r2SCAN+rVV10 predicts that Cs2RbPtO2 (Pnnm) has a Rb quadrupolar coupling constant C_Q (absolute value) of 42.3 MHz, a Rb NQR frequency ν_NQR (highest line) of 21.7 MHz, an EFG V_zz (O) of -8.45 ×10²¹ V/m², an O-site field-gradient asymmetry parameter of 0.02, an O quadrupolar coupling constant C_Q (absolute value) of 5.23 MHz and an O NQR frequency ν_NQR (highest line) of 1.57 MHz.